With r2SCAN, we obtain for La3Ir5Al6 [Pmmn] a ρλ along the worst axis of 64.6 ×10⁻¹⁶ Ω m².